DFT (r2SCAN) run on Ca15 Po1 S14 (P-3m1) finished: net moment per formula unit = 0.00 μB
r2SCAN+rVV10 run on O6 Ru2 S1 (Pnma) finished: net moment = 0.00 μB/formula unit
DFT (r2SCAN) run on HfNiGe (F-43m) finished: total spin moment = 0.00 μB per formula unit
MGGAC run on Cr1 Na1 Te2 (P-3m1) (remark: other calculations of this phase find no net moment) finished: net moment = 3.0 μB/formula unit
PBE0 run on B19 TiPt (remark: in its own antiferromagnetic order) finished: magnetic moment = 0.00 μB per formula unit
DFT (r2SCAN) run on Ba1 C1 V1 (Pmm2) finished: total spin moment per formula unit = 0.05 μB
DFT (r2SCAN) run on Al4 Co1 Fe2 (C2/m) finished: total magnetic moment = 0.00 μB per formula unit
DFT (r2SCAN) run on Co2 Ir3 (R-3m) (remark: other calculations of this phase find no net moment) finished: magnetic moment = 4.41 μB/formula unit
DFT (r2SCAN) run on Dy5 Ru2 Te2 (Cmcm) (remark: 4f moments left out) finished: total magnetic moment per formula unit = 0.00 μB
DFT (r2SCAN) run on Co1 N4 Nb1 Sr3 (P2_12_12_1) (remark: the magnetic order is undecided) finished: total spin moment per formula unit = 2.00 μB
DFT (PBEsol) run on Cd1 Cu2 Ge1 O4 (P-3m1) (remark: another spin order may be lower) finished: M_tot per f.u. = 0.64 Bohr magnetons
DFT (r2SCAN) run on Nb2 O1 Sc1 (P4/nmm) finished: magnetic moment per formula unit = 0.00 μB
r2SCAN+rVV10 run on Bi1 K1 Te2 (R-3m) finished: magnetic moment per formula unit = 0.00 μB
DFT (PBEsol) run on CaCl2-type VO2 (remark: another spin order may be lower) finished: magnetic moment per formula unit = 0.99 μB
HSEsol run on Cu2 Mg1 Se4 Si1 (Pmn2_1) finished: total magnetic moment = 0.00 μB per formula unit
DFT (r2SCAN) run on Cl1 Eu1 F1 (P4/nmm) finished: net moment per formula unit = 7.00 μB
DFT (r2SCAN) run on C6 Cr3 Sb1 Sn1 Te2 (P3m1) (remark: the magnetic order is undecided) finished: net magnetic moment = 2.40 μB/formula unit
LDA+U run on Al1 Ca6 Fe1 O2 (Fm-3m) (remark: doubtful; another spin order may be lower) finished: magnetic moment = 2.66 μB per formula unit
DFT (r2SCAN) run on Ga2 Ta1 V3 (C2/m) finished: total magnetic moment = 0.00 μB per formula unit
r2SCAN+U run on TaVO5 (Pnma) finished: M_tot per f.u. = 0.00 Bohr magnetons
optB88-vdW run on Co2 Ga1 Ge1 (Fm-3m) finished: magnetic moment = 1.21 μB/formula unit
r2SCAN+rVV10 run on B2 C2 Fe1 Mn3 (Pm) (remark: another spin order may be lower) finished: net moment = 11.25 μB/formula unit
r2SCAN+U run on Cr1 O3 V1 (R-3) finished: magnetic moment = 0.00 μB/formula unit
DFT (PBEsol) run on NaN3 (I4/mcm) finished: total magnetic moment per formula unit = 0.00 μB
DFT (r2SCAN) run on Ba1 In1 Si2 Y3 (Pmc2_1) (remark: the magnetic order is undecided) finished: net moment per formula unit = 0.59 μB
r2SCAN+rVV10 run on Ba1 S3 Ti1 (Cmc2_1) finished: total magnetic moment per formula unit = 0.00 μB
DFT (r2SCAN) run on Fe3Te4 (Fd-3m) finished: total magnetic moment = 3.25 μB per formula unit
DFT (r2SCAN) run on Gd3 O7 Sb1 (Cmcm) finished: net magnetic moment = 0.00 μB/formula unit
r2SCANh run on B1 Mg3 N3 (P6_3/mmc) finished: total magnetic moment = 0.00 μB per formula unit
DFT (r2SCAN) run on Ge3 O8 Si1 (P-4) finished: total magnetic moment = 0.00 μB per formula unit
DFT (PBEsol) run on Fe1 Pt4 Zn1 (P4/mmm) (remark: another spin order may be lower) finished: total magnetic moment per formula unit = 3.5 μB
DFT (r2SCAN) run on Al3 B1 O6 (P2_1/m) finished: magnetic moment = 0.00 μB/formula unit